Calculated properties

LDA gives Al₃B₂As₅ (Imm2) a mean atomic volume of 18.3 Å³ per atom.

r²SCAN predicts that In2CoNiSn2 (R3m) (+0.8% biaxial strain in the (11-20) plane) has a mean atomic volume of 19.6 Å³ per atom.

r2SCAN with hybrid band edges predicts that amorphous Si0.9Al0.1O1.95 on InAlAs2 (remark: a learned potential made the glass; this method failed its lab check) has an electron barrier height of 3.741 eV and a hole barrier height of 4.214 eV.

SevenNet-0+D3(BJ) (machine-learned potential) predicts that a sheet of GaTeSiAs (two layers, turned 180°, Te over As) has a binding energy per unit area between the two layers of 0.226 J/m².

r²SCAN predicts that TaZnGa2 (I-4m2) has a mean atoms-in-molecules (AIM) charge on Ta of 0.78 e, a mean atoms-in-molecules (AIM) charge on Zn of -0.12 e and a mean atoms-in-molecules (AIM) charge on Ga of -0.33 e.

AM05 predicts that TiMoN₂ (P6₃/mmc) has a calculated bandgap of 0.00 eV.

HSE gives V_O–V_Si in zircon-type hafnium(IV) silicate (remark: v_O–v_Si can rearrange into a lower defect; v_Si(0) can rearrange into a lower defect; v_Si can rearrange into a lower defect) an E_b (isolated defects minus complex) for neutral defects of 6.12 eV.

r²SCAN gives YCuAg (C2/m) an yttrium 4d density of states at the Fermi energy per eV per yttrium atom of 0.75, a copper 3d density of states at the Fermi energy per eV per copper atom of 0.063 and a silver 4d density of states at the Fermi energy per eV per silver atom of 0.030.

HSEsol predicts that CoCu4Al2 (R-3m) has an electronic density of states near the Fermi level (within about 0.2 eV) of 0.240 states/eV per atom, a spin polarisation of the electronic states near the Fermi level of -6.03 % and a max. atomic spin moment m_s of 1.718 Bohr magnetons.

r²SCAN gives Sr₃TiRuO₇ (I4mm) a strontium 4d density of states at the Fermi energy per eV per strontium atom of 0.015, a titanium 3d density of states at the Fermi energy per eV per titanium atom of 0.029, a ruthenium 4d density of states at the Fermi energy per eV per ruthenium atom of 0.86 and an oxygen 2p density of states at the Fermi energy per eV per oxygen atom of 0.053.

r2SCAN+U+rVV10 predicts that VF4 (P21/c) has a net magnetization of 0.00 μB per atom.

r²SCAN predicts that MoPdAu (I4mm) has an optical reflectivity R at 450 nm of 57 %, an optical reflectivity R at 550 nm of 55 %, an optical reflectivity R at 633 nm of 65 % and an optical reflectivity R at 650 nm of 66 %.

r²SCAN gives Hf₂Pt₂TlSb (I4̄2d) a direction-averaged hole mass m_h (harmonic mean) of 0.349 m_0.

r²SCAN gives Y₂RhIr₃Si₄ (P4̄m2) a Fermi-level DOS including spin-orbit effects of 0.37 per eV per atom and a cohesive energy per atom with spin-orbit coupling (SOC) of 6.29 eV/atom.

r2SCAN+U gives Tl2Mn(SeO4)2·6H2O (P21/c) an elastic stiffness C11 of 32.9 GPa, an elastic stiffness C12 of 19.2 GPa, an elastic stiffness C13 of 21.2 GPa, an elastic stiffness C22 of 39.6 GPa, an elastic stiffness C23 of 16.4 GPa and an elastic stiffness C33 of 42.4 GPa.

r2SCAN with HSE06 band edges gives O vacancy in Sr4CaO5 (I4/m) (site 2b at 0 0 0.5, in the growth that favours it most) (remark: further charges may be stable) a defect formation enthalpy with the Fermi energy at midgap of -0.62 eV.

GGA-PBEsol predicts that Zr₄CuPdAs₆ (I4̄2m) has a shear sound speed (polycrystalline) of 2.544 km s⁻¹ and a Debye temperature from elastic constants of 323.4 K.

r²SCAN gives LuNiAl2 (Cmcm) an E_form of -0.68 eV/atom.

r²SCAN predicts that a (110)-oriented surface of Ag₂CuPSe₄ (I4̄) (top layer Se, then AgP, from the bulk band edges) has a surface EA of 5.20 eV.

HSE predicts that chalcopyrite silver indium disulfide has a calculated lowest direct bandgap of 1.494 eV. Experiment gives it a band gap of 1.87 eV (tetragonal chalcopyrite).

r²SCAN predicts that Mg₂Ag₉Sn (P4/mmm) has an electric field gradient V_zz at Mg of 0.29 ×10²¹ V/m², a Mg quadrupolar asymmetry parameter η_Q of 0.00, an absolute value of eQV_zz/h at the magnesium nucleus of 1.41 MHz and a maximum magnesium nuclear quadrupole resonance (NQR) frequency of 0.423 MHz.

rSCAN predicts that MoIrCo₅Al (Amm2) has an electronic density of states near the Fermi level (within about 0.2 eV) of 1.103 states/eV per atom.

GGA-PBEsol predicts that Ti₃Ga₅ (Pmmm) has an E_form of -0.50 eV/atom.

r2SCAN+rVV10 predicts that a (203̄)-oriented surface of BiSe₂ (bismuth diselenide) (C2/m) (top layer Se, then Se and Se) has a WF of 5.89 eV.